{"compound": "Zr2BCl2", "space_group": "R-3m", "method": "r2SCAN+rVV10", "hyperbolic spectral bandwidth Δ(ħω) [eV]": 0.89, "average interband ε₂ between 800 and 2500 nm": 1.2}
{"compound": "ZrTiRh2", "space_group": "P4/mmm", "method": "r²SCAN", "hyperbolic spectral bandwidth Δ(ħω) [eV]": 0.00, "average interband ε₂ between 800 and 2500 nm": 38}